Ti$_{5}$WC$_{6}$ [No. 12] | r2SCAN | surface energy of the easiest face's energetically favored termination at the upper limit of the C chemical potential: 1.61 J m-2 | work function of the most stable termination of the lowest-energy surface in the C-rich limit: 3.96 eV